Simulation summary

Compound	Symmetry	Functional	Remark	Result
hexagonal LiSrSb	P6_3/mmc, #194	DFT-PBEsol	-	mean electron mass 0.35 electron masses
tetragonal Mg2CdZnSe4	P-4m2, #115	r2SCAN+D4	without LO-TO splitting	top optical phonon 337 cm⁻¹